Simulation summary

| formula | symmetry | system | theory | remark | result | measured |
|---|---|---|---|---|---|---|
| triclinic Ag2Cu3Cl8 | #2 | - | HSE06 | - | maximum absolute local magnetic moment on Cu (atomic-sphere integration) 0.66 μB; maximum absolute local magnetic moment on Cl (atomic-sphere integration) 0.14 μB | - |
| dehydroxylated pyrophyllite (Al2Si4O11) | - | H(i) defect, in the growth that favours it most | r2SCAN+rVV10 with HSE06 band edges | - | E_f(q = +1, E_F = E_VBM) -1.91 eV; E_f(q = -1, E_F = E_VBM) 5.71 eV | - |
| monoclinic SrCa(O2)2 | #5 | - | r2SCAN+rVV10 | - | E_f -2.18 eV per atom | - |
| orthorhombic La3P2Te | #71 | - | r2SCAN+rVV10 | - | avg. Bader charge (La) 1.64 e; avg. Bader charge (P) -1.80 e; avg. Bader charge (Te) -1.32 e | - |
| monoclinic CsTlMnCl4 | #11 | - | r2SCAN+U+rVV10 | - | Cs-site V_zz 3.09 ×10²¹ V/m²; asymmetry parameter η of the Cs EFG tensor 0.92; unsigned quadrupole coupling constant (QCC) of Cs 0.256 MHz; highest nuclear quadrupole resonance frequency of cesium 0.050 MHz; Tl-site V_zz 8.01 ×10²¹ V/m²; asymmetry parameter η of the Tl EFG tensor 0.63 | - |
| hexagonal LaMnGe3 | #194 | - | r²SCAN | - | N(E_F) 0.42 per eV per atom | - |
| BiTeI | P3m1 | - | PBE | - | c-axis length 7.586 Å | a = 4.31, c = 6.83 Å (CdI2 type (C6)) |
| trigonal Ba3PuRe2N8 | #164 | - | r²SCAN | - | distance to the convex hull 0.0 meV per atom; atomization energy per atom 5.51 eV per atom; density ρ 7.62 g/cm^3; spin-orbit-corrected formation energy per atom -1.027 eV per atom | - |
| tetragonal ScZr2MgN | #123 | +1.6% biaxial strain in the (001) plane | HISS | - | cell volume per atom 18.5 Å³ per atom | - |
| LiH2PO2 | C2/m | - | r2SCAN+rVV10 | - | avg. Bader charge (Li) 0.90 e; avg. Bader charge (H) -0.58 e; avg. Bader charge (P) 3.45 e; avg. Bader charge (O) -1.59 e | - |
| monoclinic magnesium orthogermanate | #12 | - | r²SCAN | - | largest principal value of the r2SCAN BTE lattice thermal conductivity tensor at 300 K 15.23 W m⁻¹ K⁻¹ | - |
| orthorhombic LiCl·H2O | #63 | - | r²SCAN | - | distance to the convex hull 0.0 meV per atom; atomization energy per atom 3.55 eV per atom; density ρ 1.81 g/cm^3 | LiCl(H2O) (tetragonal, P42/nmc): density = 1.78 g/cm³ |
| monoclinic Sc2SiGeO7 | #8 | -0.75% biaxial strain in the (001) plane | HSE06+BSE | - | electron–hole binding energy of the lowest direct excitonic state 1.102 eV; excitation energy of the lowest-lying bright excitonic state 5.557 eV; refractive index at λ = 589 nm from the Bethe–Salpeter equation 1.911 | - |
| tetragonal CsRbCd2P2 | #99 | - | r2SCAN+D4+SOC | - | cell volume per atom 28.5 Å³ per atom | - |
| C3H4KN7O | P21 | - | r2SCAN+rVV10 | - | second-order elastic constant C44 16.6 GPa; second-order elastic constant C55 17.1 GPa; second-order elastic constant C66 8.1 GPa; second-order elastic constant C15 2.3 GPa; second-order elastic constant C25 3.4 GPa; second-order elastic constant C35 27.9 GPa | - |
| monoclinic La2BiNiO6 | #14 | - | r2SCAN+U | - | ρλ product along the least favorable axis 431 ×10⁻¹⁶ Ω m²; spin polarization of the current 26 % | - |
| rhombohedral Cu3NiO6 | #148 | - | r2SCAN+U | - | magnetization M 0.20 μB/atom | - |
| α-quartz SiO2 | P3221 | C on Si's site next to interstitial Cu | HSE06 | the host may rearrange around C_Si–Cu_i(-1); C_Si–Cu_i can rearrange into a lower defect | acceptor level (0/−) above E_v 5.20 eV; acceptor level (0/−) below E_c 2.59 eV | - |
| trigonal Nb3Fe5Co3Al | #156 | - | r2SCAN + spin-orbit coupling | - | m_orb(Co) for M ∥ c 0.069 μB; cobalt orbital moment m_orb for S ∥ a 0.082 μB | - |
| Cu3Au-type NbIr3 | - | - | MS2 | - | mean density of states in a window of roughly ±0.2 eV centred on E_F 0.366 states/eV per atom; mean Fermi velocity ⟨v_F⟩ 6.191 10⁵ m/s | - |
| amorphous Bi49Ti31Nb20 oxide | - | - | r2SCAN+rVV10 | a learned potential made the glass | density ρ 6.69 g/cm^3 | - |
| Ta2W3C2N3 | P3m1 | - | PBEsol | - | cell volume per atom 10.4 Å³ per atom | - |
| La4BiNS2 | Cmcm | - | r2SCAN+rVV10 | - | intensity reflection coefficient at 450 nm 32 %; intensity reflection coefficient at 550 nm 29 %; intensity reflection coefficient at 633 nm 26 %; intensity reflection coefficient at 650 nm 26 % | - |
| B-Nb2O5 | C2/c | S on O's site, site 8f at 0.11 0.45 0.97 | r2SCAN with HSE06 band edges | further charges may be stable | no-phonon line energy for hole trapping by the defect in charge state 0 2.13 eV; lattice relaxation energy for hole capture by the 0 charge state 0.92 eV; mean phonon energy ħω for hole capture at q = 0 56 meV; Huang–Rhys factor S (lower bound, hole capture, q = 0) 16.4; classical activation energy for non-radiative capture of a hole by the defect with charge 0 0.39 eV; PL band maximum ħω_max for radiative capture of a VBM hole in charge state 0 1.21 eV | - |
| rhombohedral HgCdSTe | #160 | - | PBEsol | - | E_f -0.26 eV per atom | - |
| tetragonal bismuth tungsten oxide | #136 | F(O) defect (2-fold site), 1 in 24 | r2SCAN+D3(BJ) | - | substitution energy E_sub -0.46 eV | - |
| monoclinic Sc6AsSe3 | #11 | - | r²SCAN | - | computed E_gap 0.00 eV | - |
| monoclinic germanium monoarsenide | - | at 600 K | r2SCAN+rVV10 | - | wavenumber below which vibrational modes carry 50% of the heat current 50 cm-1; wavenumber below which vibrational modes carry 90% of the heat current 107 cm-1 | - |
| tetragonal BeCu2Br4 (1 0 0) | #121 | 8.4 Å film | HSE06 | - | avg. NN distance r_NN 2.245 Å; film thickness t from the outermost nuclear positions 8.483 Å; closest atom–atom distance 2.136 Å | - |
| monoclinic CuZn(OH)3Cl | #11 | at 300 K | r2SCAN+rVV10 | - | phononic part of the thermal conductivity 4.1 W m⁻¹ K⁻¹; phonon thermal conductivity of the isotopically pure crystal 4.1 W m⁻¹ K⁻¹; phonon thermal conductivity κ_ph in grains of size 100 nm 2.9 W m⁻¹ K⁻¹; lattice thermal diffusivity 1.7 mm²/s; constant-volume heat capacity 2.45 MJ/(m³ K) | - |
| monoclinic Sr2GdBiO6 | #14 | at 600 K | r²SCAN | - | wavenumber below which vibrational modes carry 50% of the heat current 49 cm-1; wavenumber below which vibrational modes carry 90% of the heat current 153 cm-1 | - |
| cubic Co2NbSn | #225 | - | r²SCAN | - | Co magnetic moment 1.45 μB; Nb magnetic moment 0.20 μB | - |